First-principles data

[r2SCAN with HSE06 band edges] beta-Mg₂V₂O₇, N dopant on an O site (N_{O}), site 2i at 0.29 0.58 0.04 (remark: further charges may be stable): zero phonon line (electron capture at charge 0) = 2.44 eV, relaxation energy (electron capture at charge 0) = 1.13 eV, mean phonon energy (electron capture at charge 0) = 70 meV, lower bound on the Huang Rhys factor (electron capture at charge 0) = 16.1, classical barrier to nonradiative capture (electron capture at charge 0) = 0.38 eV, emission peak if radiative (electron capture at charge 0) = 1.31 eV
[r2SCAN+rVV10 with HSE06 band edges] ordered Mg₀.₅Cd₀.₅Te (P4̄m2, tetragonal), Cd vacancy (VCd) (remark: further charges may be stable): zero phonon line (electron capture at charge -1) = 1.23 eV, relaxation energy (electron capture at charge -1) = 0.44 eV, mean phonon energy (electron capture at charge -1) = 19 meV, lower bound on the Huang Rhys factor (electron capture at charge -1) = 22.8, classical barrier to nonradiative capture (electron capture at charge -1) = 0.35 eV, emission peak if radiative (electron capture at charge -1) = 0.79 eV
[r2SCAN+rVV10 with HSE06 band edges] chalcopyrite CuInTe₂, In interstitial (Inᵢ): zero phonon line (hole capture at charge +1) = 0.52 eV, relaxation energy (hole capture at charge +1) = 0.53 eV
[r2SCAN+rVV10 with HSE06 band edges] Ag₂ZnSiTe₄ (I4̄, tetragonal), P dopant on a Si site (PSi): zero phonon line (electron capture at charge +1) = 0.97 eV, relaxation energy (electron capture at charge +1) = 0.16 eV, mean phonon energy (electron capture at charge +1) = 18 meV, lower bound on the Huang Rhys factor (electron capture at charge +1) = 9.1, classical barrier to nonradiative capture (electron capture at charge +1) = 1.00 eV, emission peak if radiative (electron capture at charge +1) = 0.80 eV
[r2SCAN with HSE06 band edges] La₂ScAlO₆ (P2₁/c, monoclinic), N dopant on an O site (NO), site 4e at 0.33 0.23 0.04 (remark: further charges may be stable): zero phonon line (electron capture at charge 0) = 3.81 eV, relaxation energy (electron capture at charge 0) = 0.93 eV, mean phonon energy (electron capture at charge 0) = 61 meV, lower bound on the Huang Rhys factor (electron capture at charge 0) = 15.3, emission peak if radiative (electron capture at charge 0) = 2.87 eV
[r2SCAN with HSE06 band edges] ordered ZnGe₀.₅Si₀.₅P₂ (I4̄, tetragonal), Ge antisite on the Zn site (GeZn), site 2a at 0 0 0 (remark: further charges may be stable): zero phonon line (hole capture at charge +1) = 1.19 eV, relaxation energy (hole capture at charge +1) = 0.24 eV, mean phonon energy (hole capture at charge +1) = 38 meV, lower bound on the Huang Rhys factor (hole capture at charge +1) = 6.3, classical barrier to nonradiative capture (hole capture at charge +1) = 0.94 eV, emission peak if radiative (hole capture at charge +1) = 0.95 eV
[r2SCAN+rVV10 with HSE06 band edges] PtS2 (R-3m), F on S's site: zero phonon line (hole capture at charge 0) = 1.00 eV, relaxation energy (hole capture at charge 0) = 0.12 eV, mean phonon energy (hole capture at charge 0) = 34 meV, lower bound on the Huang Rhys factor (hole capture at charge 0) = 3.6, classical barrier to nonradiative capture (hole capture at charge 0) = 1.55 eV, emission peak if radiative (hole capture at charge 0) = 0.88 eV
[r2SCAN+rVV10 with HSE06 band edges] stibnite Sb₂S₃, P dopant on a S site (PS), site 4c at 0.38 0.25 0.56: zero phonon line (electron capture at charge 0) = 1.40 eV, relaxation energy (electron capture at charge 0) = 0.45 eV, mean phonon energy (electron capture at charge 0) = 19 meV, lower bound on the Huang Rhys factor (electron capture at charge 0) = 23.7, classical barrier to nonradiative capture (electron capture at charge 0) = 0.51 eV, emission peak if radiative (electron capture at charge 0) = 0.95 eV